First-principles data

1. ZnIrCl6 (C2): r2SCAN+rVV10 electrons per atom (filled shells, Zn 3d) 10, band centre from the Fermi level (filled shells, Zn 3d) -5.80 eV, electrons per atom (filled shells, Ir 5d) 7.1, band centre from the Fermi level (filled shells, Ir 5d) -3.02 eV, electrons per atom (filled shells, Cl 3p) 5.4, band centre from the Fermi level (filled shells, Cl 3p) -2.85 eV